r²SCAN run on MgZrGaAl (Pmmm, #47) finished: real dielectric function ε1(633 nm) = 7.4, imaginary dielectric function ε2(633 nm) = 20